{"compound": "MnRuSb6", "space_group": "C2/m", "method": "r2SCAN+rVV10", "electrons per atom (filled shells, Mn 3d)": 5.6, "band centre from the Fermi level (filled shells, Mn 3d) [eV]": -3.26, "electrons per atom (filled shells, Ru 4d)": 7.6, "band centre from the Fermi level (filled shells, Ru 4d) [eV]": -2.28, "electrons per atom (filled shells, Sb 5s)": 1.7, "band centre from the Fermi level (filled shells, Sb 5s) [eV]": -9.42}
{"compound": "Al4Ti3O12", "space_group": "R-3", "method": "LAK", "hole mass (harmonic mean over directions) [m_e]": 1.097}
{"compound": "KSbS2", "space_group": "P2/c", "method": "r2SCAN+rVV10", "energy of formation [eV/atom]": -0.87}
{"compound": "BaSr2AlO4F", "space_group": "I4/mcm", "system": "(1 1 2) slab, terminated by half a layer of Ba2Sr2O2 over 2 O, from the bulk band edges", "method": "r2SCAN meta-GGA", "surface ionization energy [eV]": 2.88}
{"compound": "VCoNiPt", "space_group": "Pmmm", "method": "r2SCAN meta-GGA", "mean spins with what they induce (V) [μB]": 1.59, "mean spins with what they induce (Co) [μB]": 1.49}
{"compound": "ScCu5", "space_group": "P6/mmm", "method": "r2SCAN meta-GGA", "remark": "metallic, and in good metals electrons carry most of the heat", "electronic thermal conductivity by Wiedemann Franz at 300 K [W/(m K)]": 58, "bulk over shear modulus": 2.49, "longitudinal sound speed [km/s]": 5.28, "transverse sound speed [km/s]": 2.70, "mean sound speed [km/s]": 3.03, "Debye temperature [K]": 377, "minimum lattice thermal conductivity [W/(m K)]": 1.0}
{"compound": "Ba3Au4Al2", "space_group": "C2/m", "method": "r2SCAN meta-GGA", "computed band gap with spin-orbit coupling [eV]": 0.00}
{"compound": "Nb3Rh2As2", "space_group": "I4/mmm", "method": "r2SCAN+rVV10", "computed band gap [eV]": 0.00}